{"compound": "LuZn12", "space_group": "No. 139", "method": "DFT-r2SCAN", "electrons per atom (filled shells, Lu 5d)": 3.3, "band centre from the Fermi level (filled shells, Lu 5d) [eV]": -2.38, "electrons per atom (filled shells, Lu 4f)": 14, "band centre from the Fermi level (filled shells, Lu 4f) [eV]": -5.29, "electrons per atom (filled shells, Zn 3d)": 10, "band centre from the Fermi level (filled shells, Zn 3d) [eV]": -7.89}
{"compound": "YSc3(BO3)4", "space_group": "No. 2", "method": "DFT-r2SCAN", "electrons per atom (filled shells, O 2p)": 4.9, "band centre from the valence band top (filled shells, O 2p) [eV]": -2.57}
{"compound": "ullmannite-type IrSbSe", "space_group": "P213", "method": "DFT-r2SCAN", "electrons per atom (filled shells, Ir 5d)": 8.0, "band centre from the valence band top (filled shells, Ir 5d) [eV]": -2.33, "electrons per atom (filled shells, Sb 5s)": 1.6, "band centre from the valence band top (filled shells, Sb 5s) [eV]": -9.12, "electrons per atom (filled shells, Sb 5p)": 3.0, "band centre from the valence band top (filled shells, Sb 5p) [eV]": -3.24}
{"compound": "C2H8Cl3CuN", "space_group": "No. 15", "method": "r2SCAN+rVV10", "electrons per atom (filled shells, N 2p)": 3.4, "band centre from the valence band top (filled shells, N 2p) [eV]": -7.44, "electrons per atom (filled shells, H 1s)": 0.6, "band centre from the valence band top (filled shells, H 1s) [eV]": -5.58, "electrons per atom (filled shells, Cu 3d)": 9.4, "band centre from the valence band top (filled shells, Cu 3d) [eV]": -2.02}
{"compound": "Sr3Cu4Sn4", "space_group": "No. 217", "method": "DFT-r2SCAN", "electrons per atom (filled shells, Cu 3d)": 9.8, "band centre from the Fermi level (filled shells, Cu 3d) [eV]": -3.27, "electrons per atom (filled shells, Sn 5s)": 1.7, "band centre from the Fermi level (filled shells, Sn 5s) [eV]": -7.50, "electrons per atom (filled shells, Sn 5p)": 3.6, "band centre from the Fermi level (filled shells, Sn 5p) [eV]": -2.34}
{"compound": "Nb4SnC2As", "space_group": "No. 187", "method": "DFT-r2SCAN", "electrons per atom (filled shells, Nb 4d)": 4.1, "band centre from the Fermi level (filled shells, Nb 4d) [eV]": -3.47, "electrons per atom (filled shells, Sn 5s)": 1.4, "band centre from the Fermi level (filled shells, Sn 5s) [eV]": -7.97, "electrons per atom (filled shells, Sn 5p)": 2.7, "band centre from the Fermi level (filled shells, Sn 5p) [eV]": -3.54}
{"compound": "C13H13NO3", "space_group": "P-1", "method": "r2SCAN+rVV10", "electrons per atom (filled shells, N 2p)": 3.0, "band centre from the valence band top (filled shells, N 2p) [eV]": -5.94}
{"compound": "Ti4SiC2Sb", "space_group": "No. 187", "method": "DFT-r2SCAN", "electrons per atom (filled shells, Sb 5s)": 1.6, "band centre from the Fermi level (filled shells, Sb 5s) [eV]": -10.39, "electrons per atom (filled shells, Sb 5p)": 3.5}